## triclinic Rh$_{18}$B$_{11}$ (P1)
r²SCAN results
total spin moment per formula unit: 0.00 μB

## rhombohedral CuSiO$_3$·H$_2$O (R$\bar{3}$)
vdW-DF3-opt2 results
remark: in its own antiferromagnetic order
total spin moment per formula unit: 0.00 μB

## cubic NiP$_2$
HSE06 results
total spin moment per formula unit: 0.00 μB

## cubic CoCu$_3$ (Pm$\bar{3}$m)
PBE results
remark: another spin order may be lower
total spin moment per formula unit: 1.24 μB

## monoclinic LaBi$_3$O$_6$ (C2)
r²SCAN+rVV10 results
total spin moment per formula unit: 0.00 μB

## Sc7InGa2S12 (P-1)
r²SCAN+rVV10 results
total spin moment per formula unit: 0.00 μB

## orthorhombic BiSn$_2$S$_2$Br$_3$ (Cmc2$_1$)
r²SCAN+rVV10 results
total spin moment per formula unit: 0.00 μB

## cubic TlLiTi$_4$O$_8$ (F$\bar{4}$3m)
PBE results
remark: another spin order may be lower
total spin moment per formula unit: 0.85 μB

## trigonal KNbSiO$_5$ (P$\bar{3}$m1)
r²SCAN results
total spin moment per formula unit: 0.00 μB

## hexagonal KCaBiF$_6$ (P$\bar{6}$)
r²SCAN results
total spin moment per formula unit: 0.00 μB

## orthorhombic YInO$_3$
r²SCAN+rVV10 results
total spin moment per formula unit: 0.00 μB

## RbCoInF6 (Imma)
PBE+U results
total spin moment per formula unit: 0.00 μB

## Cr2TiO8 (P-3m1)
r²SCAN+rVV10 results
total spin moment per formula unit: 0.00 μB

## Sr2ZnTiO5 (Ima2)
r²SCAN results
total spin moment per formula unit: 0.00 μB

## tetragonal Sr$_4$Sc$_2$O$_6$Te (I4/mmm)
r²SCAN+rVV10 results
total spin moment per formula unit: 0.00 μB

## L12 Ni3Fe (Pm-3m)
HSE06 results
total spin moment per formula unit: 6.10 μB

## tetragonal FeNi$_6$Cu (P4/mmm)
LDA results
total spin moment per formula unit: 5.74 μB

## PrMo$_6$Se$_8$ Chevrel phase
r²SCAN results
remark: 4f moments left out
total spin moment per formula unit: 0.00 μB

## monoclinic CaLaN$_4$ (C2)
r²SCAN results
total spin moment per formula unit: 0.00 μB

## monoclinic Tl$_2$CaOsO$_6$ (C2/m)
r²SCAN results
total spin moment per formula unit: 0.00 μB

## rhombohedral Sr$_3$Cu$_4$ (R$\bar{3}$m)
r²SCAN+rVV10 results
total spin moment per formula unit: 0.00 μB

## tetragonal K$_3$Tl$_5$Cu$_{12}$Te$_{16}$ (P4/mmm)
PBEsol results
total spin moment per formula unit: 0.00 μB

## orthorhombic AmSb$_3$O$_9$ (Cmcm)
r²SCAN results
total spin moment per formula unit: 6.00 μB

## TlYbS2 (R-3m)
r²SCAN results
total spin moment per formula unit: 0.00 μB

## Gd2Pd4PtHg (P4/mmm)
r²SCAN results
total spin moment per formula unit: 0.05 μB

## FeWO4 (P-1)
HSE06 results
total spin moment per formula unit: 0.00 μB

## trigonal Mg$_4$In$_3$N (P$\bar{3}$m1)
r²SCAN results
total spin moment per formula unit: 0.00 μB

## Ba4Lu4HfO12 (P-3)
r²SCAN results
total spin moment per formula unit: 0.00 μB

## monoclinic Y$_4$Ge (P2$_1$/c)
r²SCAN results
total spin moment per formula unit: 1.94 μB

## monoclinic K$_4$CuO$_4$ (Cm)
r²SCAN results
total spin moment per formula unit: 1.00 μB

## triclinic Sr$_8$Sn$_7$AsO$_{24}$ (P1)
r²SCANh results
total spin moment per formula unit: 0.00 μB

## tetragonal Li$_2$CuVO$_4$ (I$\bar{4}$2m)
r²SCAN+rVV10 results
total spin moment per formula unit: 0.00 μB